First-principles data

compound; symmetry; functional; remark; enthalpy of mixing ΔH_mix from the I4̄ end members CdHgC₄N₄Se₄ and CdHgC₄N₄S₄ [meV atom⁻¹]
HgCdC₄N₄Se₂S₂; C2; HSE06; doubtful: it includes the strain energy of another functional's geometry; -0.027